First-principles data

crystal; space group; system; method; remark; E_surf [J m-2]
zinc-blende GeSi; F-43m; (110) surface; DFT (r2SCAN); -; 1.4
ScBeCF; P6₃mc; (101̄0) slab; DFT (r2SCAN); -; 1.2
LaTh₃Cr₈Si₈ (lanthanum thorium chromium silicide); P4/mmm; (001) slab; DFT (r2SCAN); -; 1.9
LaMnCuGe₂ (lanthanum manganese copper germanide); I4̄m2; (001) slab, terminated by half a plane of La over Ge; DFT (r2SCAN); -; 1.3
ScZrZn₂ intermetallic; P4/mmm; (110) slab, 9.2 Å film; PET-OMAD-S (machine-learned potential); -; 1.5
Sr2PdSn6; Cmce; (100) surface; DFT (r2SCAN); -; 0.8
LiSnBr3; R3c; (11-20) surface, 3.6 Å film; rev-vdW-DF2; doubtful: it includes the strain energy of another functional's geometry; 0.2
IrCo intermetallic; P3̄m1; (101̄0) slab, 9.2 Å film; HISS; doubtful: it includes the strain energy of another functional's geometry; 2.4
MgCrO₃ (magnesium chromium oxide); R3̄; (0001) slab, 9.1 Å film; hybrid DFT (HSE06); doubtful: it includes the strain energy of another functional's geometry; 0.5
Ga₄SnAs₂Te; I4̄2m; (110) slab; r²SCAN+rVV10; -; 0.7
ZnHf(SO₄)₃; R3c; (112̄0) slab, terminated by 4 O over S and S; DFT (r2SCAN); -; 0.7
CoPo₂; P3̄m1; (0001) slab, no spin; r²SCAN+rVV10; -; 0.3
MnRh₂O₄ (manganese rhodium oxide); Fd3̄m; (111) slab; r²SCAN+U; -; 1.6
BaAs₈ (barium arsenide); P1̄; (011) slab; DFT (r2SCAN); -; 0.5
PbInGe₄N₇; P31c; (112̄0) slab; DFT (r2SCAN); -; 1.5
Sr₂FeRuO₆ (strontium iron ruthenium oxide); C2/m; (111) slab; DFT (r2SCAN); -; 1.3
La₂OSe₂; Cmc2₁; (110) slab, 16.1 Å film; DFT (r2SCAN); -; 0.9
NaCu(SO4)F; C2/c; (110) surface, ending in O over Na; DFT (r2SCAN); -; 0.4
Ta₂Nb₃Mo₂ intermetallic; R3̄m; (101̄1) slab; DFT (r2SCAN); -; 2.8
ScB₄ (scandium boride); P4/mbm; (211) slab; r²SCAN+rVV10; -; 2.1
Cs₂S₂ (cesium sulfide); Immm; (010) slab; DFT (r2SCAN); -; 0.1
Cs₂RbYBr₆ (cesium rubidium yttrium bromide); Fm3̄m; (111) slab; r²SCAN+rVV10; perhaps lowered by a distortion; 0.2
TiTaMoIr; F-43m; (110) surface, 8.9 Å film; hybrid DFT (HSE06); doubtful: it includes the strain energy of another functional's geometry; 3.1
Sc₂Sb (scandium antimonide); P4/nmm; (101) slab, 7.3 Å film; SOGGA; doubtful: it includes the strain energy of another functional's geometry; 1.6
Ta4Nb2W3; I4/mmm; (110) surface; DFT (r2SCAN); -; 2.8
Na₂ZnPH; P2₁/m; (100) slab, 17.9 Å film; PET-OMat-S (machine-learned potential); -; 0.2
Ta₅Pd intermetallic; Cmmm; (100) slab, 6.9 Å film; DFT (r2SCAN); -; 2.4
InAlPSb; R3m; (11-20) surface, 8.4 Å film; PET-OMat-S (machine-learned potential); -; 0.3
Ta₂CN; Cmc2₁; (110) slab, 4.1 Å film; DFT-PBEsol; -; 3.0
Bi₂Po₂Te; R3̄m; (0001) slab; r²SCAN+rVV10; -; 0.2
GeSc₂Te₄; I4̄m2; (100) slab, 11.6 Å film; PET-OMat-S (machine-learned potential); -; 0.2
Cd₁₅Be₈RuO₂₄ (cadmium beryllium ruthenium oxide); P1; (010) slab; DFT (r2SCAN); -; 0.8